(0 0 1) Al4RhEr2Ge2 surface (space group I4/mmm, tetragonal), sites: 1
functional: RPA, on RPBE's structures
adsorption energy of Cl in the RPA: -2.36 eV
adsorption energy of OH in the RPA: -1.77 eV
adsorption energy of Cl less that of OH in the RPA: -0.59 eV